Ba1 Cu3 O5 Sr1 (Amm2) | PBEsol+DMFT | Sommerfeld constant 11.04 mJ/(mol K²)
Mg1 Sc1 Zn1 (P-62m) | r2SCAN | energy above hull (E_hull) 26 meV/atom | E_coh per atom 2.65 eV per atom | electronic density of states at the Fermi level N(EF) 0.52 per eV per atom | bare linear specific-heat coefficient γb 3.72 mJ/(mol K²) | calculated density 3.78 g/cc
Sc3BiSb2 (Immm) | r2SCAN+rVV10 | energy above hull (E_hull) 6 meV/atom | E_coh per atom 4.50 eV per atom | electronic density of states at the Fermi level N(EF) 0.15 per eV per atom | bare linear specific-heat coefficient γb 2.10 mJ/(mol K²) | calculated density 6.33 g/cc | ΔEf with SOC -1.034 eV per atom
DyPt4In (F-43m) | r2SCAN (remark: 4f levels left out) | energy above hull (E_hull) 65 meV/atom | electronic density of states at the Fermi level N(EF) 0.58 per eV per atom | bare linear specific-heat coefficient γb 8.16 mJ/(mol K²) | calculated density 16.14 g/cc | ΔEf with SOC -0.857 eV per atom
As1 B2 Sb1 (P-4m2) | r2SCAN | wavenumber of the lowest-lying optical phonon at the Brillouin zone centre (negative if imaginary) 161.2 cm^-1 | orientation-averaged linear thermal expansion coefficient αL(300 K) 4.619 ppm/K | α⊥c(300 K) 4.750 ppm/K | CTE ∥ c at 300 K 4.357 ppm/K | Grüneisen coefficient at a temperature of 300 K 0.879 | isobaric heat capacity Cp at T = 300 K 72.28 J/(mol K)
YFeNi (Imma) | r2SCAN | energy above hull (E_hull) 99 meV/atom | E_coh per atom 4.63 eV per atom | electronic density of states at the Fermi level N(EF) 0.73 per eV per atom | bare linear specific-heat coefficient γb 5.16 mJ/(mol K²) | calculated density 7.00 g/cc
Ca1 Cu4 In8 (I4/mmm) | r2SCAN | energy above hull (E_hull) 98 meV/atom | E_coh per atom 2.93 eV per atom | electronic density of states at the Fermi level N(EF) 0.31 per eV per atom | bare linear specific-heat coefficient γb 9.5 mJ/(mol K²) | calculated density 7.72 g/cc
Ga1 La1 Rh1 (P-62m) | r2SCAN | energy above hull (E_hull) 35 meV/atom | E_coh per atom 4.92 eV per atom | electronic density of states at the Fermi level N(EF) 0.88 per eV per atom | bare linear specific-heat coefficient γb 6.21 mJ/(mol K²) | calculated density 8.32 g/cc
Ca2 Pb4 Pd1 Pt1 (Amm2) | PBEsol+DMFT | Sommerfeld constant 6.440 mJ/(mol K²)
Cr8 Si8 Ta3 (Pnma) | r2SCAN | energy above hull (E_hull) 0.0 meV/atom | E_coh per atom 5.04 eV per atom | electronic density of states at the Fermi level N(EF) 0.54 per eV per atom | bare linear specific-heat coefficient γb 24.3 mJ/(mol K²) | calculated density 7.85 g/cc | ΔEf with SOC -0.353 eV per atom
Ti4Ga5Sn (P4/m) | r2SCAN | energy above hull (E_hull) 33 meV/atom | E_coh per atom 4.07 eV per atom | electronic density of states at the Fermi level N(EF) 0.38 per eV per atom | bare linear specific-heat coefficient γb 8.9 mJ/(mol K²) | calculated density 6.74 g/cc | ΔEf with SOC -0.453 eV per atom
Co3 Ta4 (P6/mmm) | PBEsol+DMFT | Sommerfeld constant 18.123 mJ/(mol K²)